Simulation summary

Within r²SCAN+rVV10, Tl2MnSnTe4 (space group I-42m) is found to have a formation energy of -0.39 eV per atom.
ZnS (zinc monosulfide) (space group P42/mnm, No. 136) was studied in PET-OMAD-S (machine-learned potential), where its formation energy equals -0.78 eV per atom. Experiment gives ZnS (phase not stated) a formation enthalpy of -202.9 kJ/mol, or -1.051 eV/atom (298 K).
Within DFT (r2SCAN), Na2NiH4 (space group I4/mmm, No. 139) is found to have a formation energy of -0.23 eV per atom.
BaCu2Te2 (space group I4/mmm) was studied in r²SCAN+rVV10, where its formation energy equals -0.82 eV per atom.